Calculated properties

With r2SCAN, we obtain for Ca2 Pt4 Zn3 in Cmce a lightness (L*) of 80, a color coordinate a* of 0.00, a b* of 3 and a C* value in CIELAB color space of 3.

With r2SCAN+rVV10, we obtain for Cs2CaThTe4 in P2/m (at 300 K) a cubic anharmonic force as a percentage of the harmonic force at classical thermal displacements of 22, a percentage contribution of four-phonon processes to the scattering of heat-carrying phonons of 9 and a percentage of κ_lat carried by phonon coherences of 5.

With r2SCAN+rVV10, we obtain for a Ba4Sb2O(101)/CuGaS2(103) stack a work of separation of 1.49 J/m2, a shortest interfacial contact distance of 1.90 angstrom and an interface dipole barrier of -3.52 eV.

Calculations on Al0.25Ga0.75As/Al0.6875Ga0.3125As0.625P0.375 (substrate: GaAs(001)) with HSE06 + spin-orbit coupling yield a band offset CBM(second layer) − CBM(first layer) of -0.096 eV, a band offset VBM(first layer) − VBM(second layer) of 0.379 eV, a calculated E_g(first layer) of 1.623 eV and a calculated E_g(second layer) of 1.906 eV.